[r2SCAN] CdZn3Te3Se in #25: highest phonon frequency at q = 0 for the cell used in the calculation = 193.3 cm^-1, CdZn3Se4–CdZn3Te4 mixing energy (Pmm2 endmembers as reference) = 20.41 meV atom⁻¹
[r2SCAN] Y3SnN2 in #194: mean Bader effective charge QB of Y = 1.75 e, mean Bader effective charge QB of Sn = -1.21 e, mean Bader effective charge QB of N = -2.02 e
[r2SCAN] Mg3Au2 in P-3m1: density of states at the Fermi energy = 0.40 per eV per atom
[r2SCAN] NbV2Ru in #123, recoil-free γ-ray resonance absorption by ruthenium-99: Ru Mössbauer isomer shift with respect to ruthenium metal = 0.12 mm/s, electric quadrupole interaction parameter eQV_zz for ruthenium = 0.56 mm/s, EFG tensor eigenvalue Vzz for Ru = 7.27 ×10²¹ V/m², EFG asymmetry parameter η at the Ru site = 0.00